Computed values

[r2SCAN with the gap of HSE06, with independent particles] BaSr₄Ti₅O₁₅ (P4/mmm): largest principal static electronic refractive index n(0) = 2.24, single-oscillator energy E_0 = 7.2 eV
[r2SCAN+rVV10 with the gap of HSE06, with independent particles] SrGa₂As₂ (P2₁/c): largest principal static electronic refractive index n(0) = 3.49, single-oscillator energy E_0 = 3.5 eV